* MnAu4 in C2/m, monoclinic: BEEF-vdW (remark: not the ground state) unit cell volume (10 atoms) 180.5 Å³
* Na4Mn3Sb2O10 in P-1: r²SCAN+U unit cell volume 228.2 Å³, number of formula units Z 1
* LiIn2BiS2 in I-4m2, tetragonal: vdW-DF-cx unit cell volume 330.1 Å³, number of atoms in the cell 12
* K2BiSbO4 in C2, monoclinic: DFT-r2SCAN unit cell volume 302.5 Å³, number of formula units Z 2